monoclinic ZrO2, Hf–H defect pair (Hf_Zr–H_i) by HSE06 → transition level above valence band (+1/-1) 4.00 eV, transition level below conduction band (+1/-1) 1.21 eV
Ru2HfSi (Fm-3m), As incorporated on the Si sublattice (As_Si) by HSE06 → transition level above valence band (+1/0) 0.84 eV, transition level below conduction band (+1/0) 0.00 eV
Mg4Sb2O9 (P-3c1), W incorporated on the Sb sublattice (W_Sb) by DD-RSH-CAM (remark: further charges may be stable) → transition level above valence band (+1/0) 4.89 eV
Mg2C (Fm-3m), Li incorporated on the Mg sublattice (Li_Mg) by HSE06 → transition level above valence band (0/-1) 0.09 eV, transition level below conduction band (0/-1) 1.31 eV
ferroelectric orthorhombic HfO2, Sr–Ti defect pair (Sr_Hf–Ti_Hf) by r2SCAN → transition level above valence band (-2/-3) 3.71 eV, transition level above valence band (-3/-4) 4.82 eV
ordered Sc0.125Al0.875N (Cm), Cr incorporated on the Sc sublattice (Cr_Sc) by HSE06 → transition level above valence band (+2/+1) 0.47 eV, transition level below conduction band (+2/+1) 4.91 eV, transition level above valence band (+1/0) 2.84 eV, transition level below conduction band (+1/0) 2.54 eV, transition level above valence band (0/-1) 3.87 eV, transition level below conduction band (0/-1) 1.51 eV
Si2N2O (Cmc21), vacancy–vacancy defect pair (V_O–V_O) by HSE06 → transition level above valence band (+2/0) 1.29 eV, transition level below conduction band (+2/0) 5.32 eV, transition level above valence band (0/-1) 5.21 eV, transition level below conduction band (0/-1) 1.39 eV, transition level above valence band (-1/-2) 5.92 eV, transition level below conduction band (-1/-2) 0.68 eV
zircon-type HfSiO4, La–Si defect pair (La_Hf–Si_Hf) by r2SCAN → transition level above valence band (0/-1) 0.39 eV, transition level above valence band (-1/-2) 4.58 eV, transition level above valence band (-2/-3) 5.19 eV
SrAgP (P63/mmc), interstitial P (P_i) by r2SCAN with HSE06 band edges (remark: further charges may be stable) → transition level above valence band (0/-1) 0.01 eV, transition level below conduction band (0/-1) 0.88 eV
Sr3AlAs3 (Cmce), Li incorporated on the Sr sublattice (Li_Sr), 8f site at (0, 0.17, 0.15) by DD-RSH-CAM (remark: further charges may be stable) → transition level above valence band (0/-1) 0.34 eV, transition level below conduction band (0/-1) 1.40 eV
MgHgO2 (C2/c), Hg vacancy by r2SCAN with HSE06 band edges (remark: The perfect crystal gains by a distortion that a defect or a carrier set off in another calculation, so it is probably unstable at 0 K, and these numbers are for the undistorted form) → transition level above valence band (-1/-2) 1.60 eV, transition level below conduction band (-1/-2) 1.70 eV
Ca2Ta2O7 (C2/m), interstitial Ta (Ta_i) by DD-RSH-CAM → transition level above valence band (+2/+1) 5.70 eV, transition level below conduction band (+2/+1) 2.67 eV, transition level above valence band (+1/0) 5.82 eV, transition level below conduction band (+1/0) 2.55 eV
ZrP2O7 (Pnnm), S incorporated on the O sublattice (S_O), Wyck. 8h, x/a = 0.2, y/b = 0.93, z/c = 0.27 by HSE06 (remark: The perfect crystal gains by a distortion that a defect or a carrier set off in another calculation, so it is probably unstable at 0 K, and these numbers are for the undistorted form) → transition level above valence band (+2/+1) 0.62 eV, transition level below conduction band (+2/+1) 5.45 eV, transition level above valence band (+1/0) 1.44 eV, transition level below conduction band (+1/0) 4.63 eV, transition level above valence band (0/-1) 5.94 eV, transition level below conduction band (0/-1) 0.13 eV
Ga7BN8 (Cm), B antisite on the N site (B_N), Wyckoff site 4b, x = 0.08, y = 0.28, z = 0.53 by r2SCAN with HSE06 band edges (remark: further charges may be stable) → transition level above valence band (+2/-1) 1.75 eV, transition level below conduction band (+2/-1) 1.65 eV, transition level above valence band (-1/-2) 2.85 eV, transition level below conduction band (-1/-2) 0.55 eV
ordered Sn0.75Ge0.25O2 (Immm), interstitial Sn (Sn_i) by HSE06 (remark: further charges may be stable) → transition level above valence band (+4/+2) 1.82 eV, transition level below conduction band (+4/+2) 1.08 eV, transition level above valence band (+2/+1) 2.81 eV, transition level below conduction band (+2/+1) 0.08 eV, transition level above valence band (+1/0) 2.87 eV, transition level below conduction band (+1/0) 0.02 eV
CaSeO4 (I41/a), interstitial Li by r2SCAN with HSE06 band edges (remark: further charges may be stable) → transition level above valence band (+1/0) 4.29 eV, transition level below conduction band (+1/0) 1.48 eV
La3CuGeSe7 (P63), Se vacancy (V_Se), Wyckoff position 6c at (0.1, 0.58, 0.26) by r2SCAN+rVV10 with HSE06 band edges (remark: further charges may be stable) → transition level above valence band (+2/0) 0.45 eV, transition level below conduction band (+2/0) 1.69 eV
CdTe, Na–P defect pair (Na_Cd–P_Te) by r2SCAN (remark: the host may rearrange around Na_Cd–P_Te(+2); the host may rearrange around Na_Cd–P_Te(0); a lower state of Na_Cd–P_Te(0) may be missing) → transition level above valence band (+2/0) -0.17 eV
pirquitasite (Ag2ZnSnS4) (I-4), Al incorporated on the Sn sublattice (Al_Sn) by r2SCAN with HSE06 band edges → transition level above valence band (0/-1) 0.08 eV, transition level below conduction band (0/-1) 1.55 eV
ordered Mg0.75Zn0.25O (Cm), Li incorporated on the Zn sublattice (Li_Zn) by r2SCAN with HSE06 band edges (remark: further charges may be stable) → transition level above valence band (0/-1) 1.53 eV, transition level below conduction band (0/-1) 2.79 eV
CuScHfSe4 (Imma), Sc antisite on the Cu site (Sc_Cu) by r2SCAN with HSE06 band edges (remark: further charges may be stable) → transition level above valence band (+2/+1) 0.57 eV, transition level below conduction band (+2/+1) 0.02 eV, transition level above valence band (+1/0) 0.58 eV, transition level below conduction band (+1/0) 0.01 eV
c-Hf3N4, Ce incorporated on the Hf sublattice (Ce_Hf) by HSE06 → transition level above valence band (0/-1) 1.90 eV, transition level below conduction band (0/-1) 0.05 eV
Na2Sb4O7 (C2/c), Sn incorporated on the Sb sublattice (Sn_Sb), 8f site at (0.14, 0.25, 0.68) by HSE06 → transition level above valence band (+1/0) 1.15 eV, transition level below conduction band (+1/0) 2.89 eV, transition level above valence band (0/-1) 1.44 eV, transition level below conduction band (0/-1) 2.60 eV
Ca2Sb2S5 (P21/c), Sn incorporated on the Sb sublattice (Sn_Sb), on the 4e position, fractional coordinates 0.12, 0.74, 0.57 by r2SCAN+rVV10 with HSE06 band edges → transition level above valence band (0/-1) 0.68 eV, transition level below conduction band (0/-1) 1.46 eV
InAsS3 (Pnma), interstitial S (S_i) by r2SCAN+rVV10 with HSE06 band edges (remark: further charges may be stable) → transition level above valence band (+4/+2) 0.44 eV, transition level below conduction band (+4/+2) 1.22 eV, transition level above valence band (+2/0) 0.86 eV, transition level below conduction band (+2/0) 0.80 eV
RuP3 (P-1), N incorporated on the P sublattice (N_P), on the 2i (0.16, 0.78, 0.34) site by HSE06 (remark: further charges may be stable) → transition level above valence band (0/-1) 1.28 eV, transition level below conduction band (0/-1) 0.65 eV
ordered In0.875Al0.125P (F-43m), P antisite on the In site (P_In), Wyckoff position 4a (0, 0, 0) by HSE06 (remark: further charges may be stable) → transition level above valence band (+2/+1) 1.11 eV, transition level below conduction band (+2/+1) 0.59 eV, transition level above valence band (+1/0) 1.31 eV, transition level below conduction band (+1/0) 0.39 eV
rutile GeO2 (P42/mnm), vacancy of Ge next to a vacancy of O by HSE06 (remark: v_Ge–v_O(-4) may not be converged; v_Ge–v_O can rearrange into a lower defect; at or just beyond a band edge in HSE06) → transition level above valence band (-2/-4) 3.97 eV, transition level below conduction band (-2/-4) -0.23 eV
RbBi5Te8 (C2/m), Te vacancy (V_Te), on the 4i (0.07, 0, 0.67) site by DD-RSH-CAM (remark: further charges may be stable) → transition level above valence band (+2/0) 0.70 eV, transition level below conduction band (+2/0) 0.42 eV
CaFe2O4-type SrIn2O4, In vacancy (V_In), Wyckoff position 4c at (0.07, 0.25, 0.39) by HSE06 → transition level above valence band (+1/-2) 1.29 eV, transition level below conduction band (+1/-2) 2.19 eV, transition level above valence band (-2/-3) 1.87 eV, transition level below conduction band (-2/-3) 1.61 eV
MgNH (P6/m), Al on Mg's site, site 6k at 0.13 0.72 0.5 by r2SCAN with HSE06 band edges → transition level above valence band (+1/0) 3.39 eV, transition level below conduction band (+1/0) 0.12 eV
stannite Cu2CdSiTe4, Cu antisite on the Cd site (Cu_Cd) by DD-RSH-CAM → transition level above valence band (0/-1) 0.04 eV, transition level below conduction band (0/-1) 1.47 eV